DFT results

Compound, Space group, Case, Method, Remark, Result
cubic CsSnBr3, Pm-3m, electrons, r2SCAN+SOC, "The undoped crystal's own electrons and holes change the coefficient by 10 μV/K or more up to 10¹⁸ per cm³ at 600 K and up to 10¹⁹ at 900 K, and the second set's often at heavier doping and lower temperature too. Those values, of which some even have their sign reversed, hang on the gap, and on giving electrons and holes the same relaxation time. r2SCAN usually makes a gap too narrow. HSE06 gives these bands a gap of 0.34 eV", "S (300 K, doping 1e+18 cm⁻³) -176 μV/K; S (300 K, doping 1e+19 cm⁻³) -105 μV/K; S (300 K, doping 1e+20 cm⁻³) -55 μV/K"
Y2PtSi2, C2/m, -, DFT-r2SCAN, -, compression modulus 111 GPa
Li3Ba2TaN4, C2/c, "(10-1) surface, ending in Ba over N, from the bulk band edges", DFT-HSE06, -, VBM depth below vacuum 2.27 eV
Zr5Ru4Au, P4/mmm, -, DFT-r2SCAN, -, average Zr Bader charge 1.55 e; average Ru Bader charge -1.58 e; average Au Bader charge -1.41 e
Cd2ZnS3, Imm2, indium on the cadmium site (In(Cd)), DD-RSH-CAM, -, (+/0) donor level above the valence band 2.93 eV; (+/0) donor level below the conduction band 0.03 eV
römerite (Fe3(SO4)4·14H2O), -, -, r2SCAN+U+rVV10, -, TCW 2.9 K
AlN, -, calcium–vacancy defect pair (Ca(Al)–V(Al)), DFT-r2SCAN, the host may rearrange around Ca_Al–v_Al(-1); Ca_Al–v_Al can rearrange into a lower defect; v_Al can rearrange into a lower defect, binding energy of the complex (positive if bound) for Ca(Al)^{-} + V(Al)^{0} -> (Ca(Al)-V(Al))^{-} 0.14 eV
Sc4Mg3Fe, P4/mmm, -, DFT-r2SCAN, -, mean-field critical temperature 1100 K; TCW 1100 K
NbIr4Zn3, P4/mmm, -, DFT-r2SCAN, -, "plasma frequency ωp 4.65 eV; Fermi-surface rms average of vF 7.65 ×10⁵ m/s; ρλ 17.9 ×10⁻¹⁶ Ω m²; lowest free-carrier plasma energy 4.38 eV; ωp,max 5.14 eV; electrical resistivity times electron mean free path (ρ·λ) for transport along the best axis 14.5 ×10⁻¹⁶ Ω m²"
ordered Ta0.25Nb0.75N, Cm, -, PET-OMAD-S (machine-learned potential), -, elastic Debye temperature θD 652.2 K
NiMnVS4, Imma, -, DFT-HSE06, -, computed bandgap 0.00 eV
Bi2Sb4STe8, Cm, "sheet, thickness of 2 layers", HSEsol+SOC, -, surface electron affinity χ 4.86 eV